First-principles data

Task: estimate the r2SCAN result for tetragonal AgAu$_{5}$Zn$_{8}$ [No. 82].
Answer: unscreened intraband plasma energy 5.63 eV, lowest bare plasma energy over all polarisations 5.23 eV, lowest plasmon excitation energy 11.96 eV, plasmonic quality factor −ε$_{1}$/ε$_{2}$ at 633 nm 0.87, α$_{s}$ (opaque sample) 22 % and T$_{vis}$ of a 10 nm film 17 %

Task: estimate the r2SCAN result for monoclinic Sc$_{4}$GaTe$_{3}$ [No. 13].
Answer: electron occupation of the 3d subshell per scandium atom 1.8, band center ε_3d − E$_{F}$ of occupied Sc states -2.45 eV, electron occupation of the 4s subshell per gallium atom 1.3, band center ε_4s − E$_{F}$ of occupied Ga states -6.33 eV, electron occupation of the 4p subshell per gallium atom 2.8 and band center ε_4p − E$_{F}$ of occupied Ga states -1.53 eV

Task: estimate the DD-RSH-CAM result for Cr on Si's site in BaSiF6 [R-3m].
Answer: (2+/+) thermodynamic transition level above the valence band edge 1.19 eV, (2+/+) thermodynamic transition level below the conduction band edge 13.27 eV, (+/0) thermodynamic transition level above the valence band edge 2.00 eV, (+/0) thermodynamic transition level below the conduction band edge 12.46 eV, (0/-) thermodynamic transition level above the valence band edge 5.29 eV and (0/-) thermodynamic transition level below the conduction band edge 9.17 eV

Task: estimate the PET-OMAD-S (machine-learned potential) result for tetragonal Ta$_{3}$Mg [No. 123].
Answer: atomic volume 18.2 Å³/atom

Q: What does HSE06 give for trirutile Cr$_{2}$WO$_{6}$(100) surface (9.1 Å film) (remark: not the ground state)?
A: The surface electron affinity χ is 5.38 eV.

Task: estimate the r2SCAN+rVV10 result for a-Ta$_{0.64}$Zr$_{0.26}$Al$_{0.1}$O$_{x}$ (remark: a learned potential made the glass).
Answer: harmonic phonon specific heat at 100 K 0.139 J/(g K), harmonic phonon specific heat at 150 K 0.208 J/(g K), harmonic phonon specific heat at 200 K 0.263 J/(g K), harmonic phonon specific heat at 250 K 0.304 J/(g K), harmonic phonon specific heat at 300 K 0.335 J/(g K) and harmonic phonon specific heat at 400 K 0.376 J/(g K)

Q: What does r2SCAN+rVV10 give for tetragonal Bi$_{2}$Cu$_{2}$InO$_{4}$S$_{2}$ [No. 139]?
A: The volume-specific absorption cross-section σ$_{abs}$/V of a small sphere in H₂O (400–700 nm) is 4.1 μm²/μm³ and the volume-specific absorption cross-section σ$_{abs}$/V of a small sphere in H₂O (700–1350 nm) is 2.1 μm²/μm³.

Q: What does HSE06 give for orthorhombic LaYGe$_{3}$(001) surface [No. 63] (4.0 Å film)?
A: The calculated bandgap energy is 0.00 eV.